Calculated properties

DFT-LDA gives gallium aluminum phosphide (GaAlP2) [P3m1, no. 156] a volume of the unit cell of 80.34 Å³ and a number of formula units Z of 1.
r²SCAN+rVV10 gives yttrium copper aluminum phosphide (YCuAlP) [R3m, no. 160] a volume of the unit cell (hexagonal axes) of 446.6 Å³ and a number of formula units Z of 6.
GFN1-xTB (tight binding) gives CSi5 [Imm2, no. 44] a volume of the unit cell (Z = 2) of 213.3 Å³.
r²SCAN+D3(BJ) gives Hf2TiSeS5 [Cm, no. 8] a volume of the unit cell (18 atoms) of 393.4 Å³.
r2SCAN meta-GGA gives RbNa2P [Fm-3m] a volume of the unit cell (16 atoms) of 393.0 Å³.
r2SCAN meta-GGA gives ruthenium aluminum antimonide (Ru2AlSb) [Fm-3m, no. 225] a volume of the unit cell (Z = 4) of 237.9 Å³.
r²SCAN+rVV10 gives silver niobium selenide (Ag3NbSe4) [P-43m, no. 215] a volume of the unit cell (8 atoms) of 230.0 Å³.
PET-OMat-S (machine-learned potential) predicts that rock-salt AgF [Fm-3m] has a volume of the unit cell (Z = 4) of 126.5 Å³.
r²SCANh gives orthorhombic CaMoO3 a volume of the unit cell (Z = 4) of 236.4 Å³.
r2SCAN meta-GGA predicts that indium(III) arsenate [I41/a, no. 88] has a volume of the unit cell of 261.1 Å³ and a number of formula units Z of 4.
SevenNet-l3i5+D3(BJ) (machine-learned potential) gives In3GaSe3S [P3m1, no. 156] a volume of the unit cell (8 atoms) of 220.7 Å³.
DFT (PBE) gives intermetallic ZrTa [P-3m1, no. 164] a volume of the unit cell of 82.62 Å³, a number of atoms in the cell of 4 and a volume per atom of 20.66 Å³.
PET-OMat-S (machine-learned potential) predicts that lanthanum nickel copper germanide (La2NiCuGe2) [P-6m2, no. 187] has a volume of the unit cell of 130.6 Å³, a number of atoms in the cell of 6 and a volume per atom of 21.76 Å³.
DFT-LDA predicts that SnPbSTe [R3m, no. 160] has a volume of the unit cell (hexagonal axes) of 421.8 Å³, a number of formula units Z of 3 and a volume per atom of 35.15 Å³.
r²SCAN+rVV10 gives Zr2CO6 [P-1, no. 2] a volume of the unit cell of 878.4 Å³ and a number of atoms in the cell of 72.
r²SCAN+rVV10 gives C22H24N2O6 [P-1] a volume of the unit cell of 438.5 Å³ and a number of formula units Z of 1.